DFT results

Rb2CdCl2Br2 (space group I4/mmm) | GGA-PBEsol | unit cell volume (14 atoms): 454.7 Å³
rutile-type ZrO2 | GGA-PBEsol | unit cell volume: 76.40 Å³ | number of atoms in the cell: 6
ScZr5N6 (space group C2/m) | r²SCAN | unit cell volume: 286.3 Å³ | number of atoms in the cell: 24 | volume per atom: 11.93 Å³
Mg2Ge3ZnS6 (space group P2/m) | PET-OMAD-S (machine-learned potential) | unit cell volume: 215.5 Å³ | number of atoms in the cell: 12 | volume per atom: 17.96 Å³
Zr5Ti7O24 (space group Pc) | r2SCANh | unit cell volume (Z = 2): 766.1 Å³ | volume per atom: 10.64 Å³
CaPtAl (space group P-62m) | GGA-PBEsol | unit cell volume: 173.7 Å³ | number of atoms in the cell: 9
MnAuF6 (space group R-3) | GGA-PBEsol | unit cell volume (hexagonal axes, 24 atoms): 311.7 Å³
YGa3 (space group Pm-3m) | PET-OMAD-S (machine-learned potential) | unit cell volume: 74.54 Å³ | number of formula units Z: 1
Ag2Cd (space group I4/mmm) | vdW-DF-cx | unit cell volume: 107.4 Å³ | number of formula units Z: 2 | volume per atom: 17.90 Å³
Au2SnTe3 (space group Imm2) | GGA-PBEsol | unit cell volume (Z = 2): 382.3 Å³ | volume per atom: 31.86 Å³
FeTiB2O6 (space group P1) | r2SCAN+U | unit cell volume: 209.6 Å³ | number of atoms in the cell: 20
HfTe5 (space group Cmcm) | r2SCAN+D4 | unit cell volume: 819.4 Å³ | number of atoms in the cell: 24
HfW2O8 (space group P-3m1) | r2SCAN+D3(BJ) | unit cell volume: 175.4 Å³ | number of formula units Z: 1
CoCuInSb (space group P2/m) | GGA-PBEsol | unit cell volume: 137.9 Å³ | number of atoms in the cell: 8 | volume per atom: 17.23 Å³
GaP (space group R-3m) | GGA-PBE | unit cell volume (hexagonal axes): 251.9 Å³ | number of formula units Z: 6
BaAg2SnTeSe3 (space group P1) | r2SCAN+rVV10 | unit cell volume: 233.1 Å³ | number of atoms in the cell: 8
ZrTi2Pd8 (space group C2/m) | r²SCAN | unit cell volume (Z = 2): 340.8 Å³
LaAlO3 (space group P6_3/mmc) | GGA-PBEsol | unit cell volume (10 atoms): 133.8 Å³
ZnGeAs2 (space group R3m) | PBEsol+D3(BJ) | unit cell volume (hexagonal axes): 262.8 Å³ | number of atoms in the cell: 12
MgSiN (space group P-3m1) | r²SCAN | unit cell volume: 81.00 Å³ | number of atoms in the cell: 6
A15 Ta3Sn | GGA-PBE | unit cell volume (Z = 2): 150.8 Å³ | volume per atom: 18.85 Å³
IrCoSi4 (space group R-3m) | GGA-PBE | unit cell volume (hexagonal axes, Z = 3): 255.5 Å³ | volume per atom: 14.20 Å³
TiCoCuAl (space group Pmmm) | GGA-PBEsol | unit cell volume: 50.63 Å³ | number of atoms in the cell: 4 | volume per atom: 12.66 Å³
TaNbMo2 (space group P4/mmm) | PET-MAD-S 1.6 (machine-learned potential) | unit cell volume (4 atoms): 67.24 Å³